| compound | space group | system | theory | average of the two in-plane principal stresses (tension taken as positive) [GPa] |
|---|---|---|---|---|
| Sr2CuPd3P4 | #115 | +3% biaxial strain in the (001) plane, other dimensions held | DFT-r2SCAN | 5.695 |
| BaCu2O2 | I41/amd | -3% biaxial strain in the (110) plane | DFT-r2SCAN | -3.338 |
| antiperovskite Ti3InN | - | -2% biaxial strain in the (001) plane | rVV10 | -1.741 |
| SnGeSTe | #6 | -1% biaxial strain in the (100) plane | mBEEF | -0.510 |